Q: What does r²SCAN+rVV10 give for Ga$_2$Rb$_2$P$_2$S$_9$ [No. 31]?
A: The shear modulus is 7.8 GPa, the Young's modulus is 20.4 GPa, the Poisson's ratio ν is 0.32, the crystal density is 2.72 g/cm3, the bulk modulus −V(∂P/∂V) is 17.6 GPa and the universal anisotropy index A^U is 3.4.

Q: What does r2SCAN give for intermetallic SrYPt$_2$Ga$_2$ [No. 164]?
A: The shear modulus is 28.7 GPa, the Young's modulus is 77.2 GPa, the Poisson's ratio ν is 0.34, the crystal density is 8.89 g/cm3, the bulk modulus −V(∂P/∂V) is 76.7 GPa and the universal anisotropy index A^U is 0.36.

Task: estimate the r²SCAN+U result for lithium manganese fluoride (Li$_2$Mn$_3$F$_8$) [No. 166].
Answer: shear modulus 22 GPa and Young's modulus 59 GPa

Task: estimate the r2SCAN result for barium tantalum oxide (Ba$_3$Ta$_2$O$_7$) [No. 139].
Answer: shear modulus 71 GPa and Young's modulus 183 GPa

Task: estimate the r2SCAN result for yttrium carbide (Y$_5$C$_3$) [No. 166].
Answer: shear modulus 36 GPa and Young's modulus 91 GPa

Task: estimate the r2SCAN result for lanarkite-type Pb$_2$O$_5$Se.
Answer: shear modulus 15.6 GPa, Young's modulus 41.7 GPa, Poisson's ratio ν 0.34, crystal density 7.17 g/cm3, bulk modulus −V(∂P/∂V) 41.8 GPa and universal anisotropy index A^U 3.5

Task: estimate the r2SCAN result for scandium iridium telluride (Sc$_7$Ir$_2$Te$_2$) [No. 44].
Answer: shear modulus 35 GPa and Young's modulus 93 GPa

Q: What does r2SCAN give for intermetallic SrIn [No. 221]?
A: The shear modulus is 19 GPa and the Young's modulus is 46 GPa.

Task: estimate the r2SCAN result for gallium aluminum arsenide (GaAl$_3$As$_4$) [No. 217].
Answer: shear modulus 46 GPa and Young's modulus 114 GPa

Task: estimate the r²SCAN+U result for LiMoO(PO4) [P-1].
Answer: shear modulus 50 GPa and Young's modulus 126 GPa

Q: What does r2SCAN give for intermetallic Y$_3$Ag$_3$Ga$_8$ [No. 71]?
A: The shear modulus is 50.3 GPa, the Young's modulus is 127 GPa, the Poisson's ratio ν is 0.26, the crystal density is 7.25 g/cm3, the bulk modulus −V(∂P/∂V) is 88.2 GPa and the universal anisotropy index A^U is 0.29.

Q: What does r2SCAN give for intermetallic TiFePt$_2$ [No. 123]?
A: The shear modulus is 113 GPa and the Young's modulus is 288 GPa.

Q: What does r²SCAN+rVV10 give for Ag2ZnGeTe4 [I-4]?
A: The shear modulus is 16.5 GPa, the Young's modulus is 44.5 GPa, the Poisson's ratio ν is 0.35, the crystal density is 5.98 g/cm3, the bulk modulus −V(∂P/∂V) is 48.8 GPa and the universal anisotropy index A^U is 0.90.

Task: estimate the r2SCAN result for HfFe4Sn [F-43m].
Answer: shear modulus 58.0 GPa, Young's modulus 141 GPa, Poisson's ratio ν 0.22, crystal density 9.80 g/cm3, bulk modulus −V(∂P/∂V) 82.6 GPa and universal anisotropy index A^U 0.94

Task: estimate the r²SCAN+rVV10 result for pilsenite (Bi$_4$Te$_3$) [No. 166].
Answer: shear modulus 22 GPa and Young's modulus 55 GPa

Task: estimate the r²SCAN+U result for weberite-type GaNiNa$_2$F$_7$.
Answer: shear modulus 38.1 GPa, Young's modulus 96.7 GPa, Poisson's ratio ν 0.27, crystal density 3.79 g/cm3, bulk modulus −V(∂P/∂V) 69.0 GPa and universal anisotropy index A^U 0.16

Q: What does r2SCAN give for intermetallic Sc$_3$Rh$_4$ [No. 148]?
A: The shear modulus is 42.8 GPa, the Young's modulus is 118 GPa, the Poisson's ratio ν is 0.38, the crystal density is 8.09 g/cm3, the bulk modulus −V(∂P/∂V) is 158 GPa and the universal anisotropy index A^U is 1.6.

Task: estimate the r2SCAN result for nickel ruthenium phosphide (NiRu$_3$P$_4$) [No. 6].
Answer: shear modulus 94.3 GPa, Young's modulus 245 GPa, Poisson's ratio ν 0.30, crystal density 7.59 g/cm3, bulk modulus −V(∂P/∂V) 201 GPa and universal anisotropy index A^U 0.25

Task: estimate the r2SCAN result for intermetallic Ru$_3$Ir [No. 194].
Answer: shear modulus 199 GPa and Young's modulus 503 GPa

Task: estimate the r2SCAN result for LiErO2 [P21/c].
Answer: shear modulus 54.5 GPa, Young's modulus 142 GPa, Poisson's ratio ν 0.30, crystal density 6.87 g/cm3, bulk modulus −V(∂P/∂V) 106 GPa and universal anisotropy index A^U 0.86

Task: estimate the r2SCAN result for nickel platinum fluoride (NiPtF$_6$) [No. 148].
Answer: shear modulus 33 GPa and Young's modulus 80 GPa

Q: What does r2SCAN give for barium scandium oxide (Ba$_3$Sc$_4$O$_9$) [No. 166]?
A: The shear modulus is 68 GPa and the Young's modulus is 174 GPa.

Q: What does r²SCAN+rVV10 give for C$_{22}$H$_{19}$NOSe [No. 1]?
A: The shear modulus is 3.8 GPa, the Young's modulus is 10.2 GPa, the Poisson's ratio ν is 0.35, the crystal density is 1.49 g/cm3, the bulk modulus −V(∂P/∂V) is 10.9 GPa and the universal anisotropy index A^U is 1.3.

Q: What does r2SCAN give for intermetallic Sc$_4$Rh$_3$Ag [No. 123]?
A: The shear modulus is 51.5 GPa, the Young's modulus is 136 GPa, the Poisson's ratio ν is 0.32, the crystal density is 7.11 g/cm3, the bulk modulus −V(∂P/∂V) is 125 GPa and the universal anisotropy index A^U is 0.08.

Q: What does r2SCAN give for intermetallic Co$_2$FeGa [No. 123]?
A: The shear modulus is 104 GPa, the Young's modulus is 264 GPa, the Poisson's ratio ν is 0.26, the crystal density is 8.68 g/cm3, the bulk modulus −V(∂P/∂V) is 185 GPa and the universal anisotropy index A^U is 0.51.

Q: What does r2SCAN give for HoCo4B [P6/mmm]?
A: The shear modulus is 77.9 GPa, the Young's modulus is 203 GPa, the Poisson's ratio ν is 0.30, the crystal density is 9.37 g/cm3, the bulk modulus −V(∂P/∂V) is 170 GPa and the universal anisotropy index A^U is 0.07.

Task: estimate the r2SCAN result for orthorhombic perovskite TcSrO$_3$ [No. 62].
Answer: shear modulus 80.0 GPa, Young's modulus 210 GPa, Poisson's ratio ν 0.31, crystal density 6.27 g/cm3, bulk modulus −V(∂P/∂V) 187 GPa and universal anisotropy index A^U 0.10

Q: What does r2SCAN give for bismuth titanium tantalum oxide (Bi$_3$TiTaO$_9$) [No. 4]?
A: The shear modulus is 57.6 GPa, the Young's modulus is 139 GPa, the Poisson's ratio ν is 0.20, the crystal density is 8.91 g/cm3, the bulk modulus −V(∂P/∂V) is 77.0 GPa and the universal anisotropy index A^U is 0.36.

Q: What does r2SCAN give for NiLaBN [No. 129]?
A: The shear modulus is 61.1 GPa, the Young's modulus is 162 GPa, the Poisson's ratio ν is 0.33, the crystal density is 7.12 g/cm3, the bulk modulus −V(∂P/∂V) is 158 GPa and the universal anisotropy index A^U is 0.93.

Q: What does r2SCAN give for intermetallic Sr$_3$CaAu$_6$Sn$_4$ [No. 166]?
A: The shear modulus is 19.7 GPa, the Young's modulus is 53.1 GPa, the Poisson's ratio ν is 0.35, the crystal density is 9.43 g/cm3, the bulk modulus −V(∂P/∂V) is 56.3 GPa and the universal anisotropy index A^U is 0.55.

Task: estimate the r2SCAN result for BeGa4S7 [Imm2].
Answer: shear modulus 31 GPa and Young's modulus 76 GPa

Task: estimate the r2SCAN result for intermetallic La$_2$MgZn [No. 123].
Answer: shear modulus 22.5 GPa, Young's modulus 56.8 GPa, Poisson's ratio ν 0.26, crystal density 5.31 g/cm3, bulk modulus −V(∂P/∂V) 40.0 GPa and universal anisotropy index A^U 2.3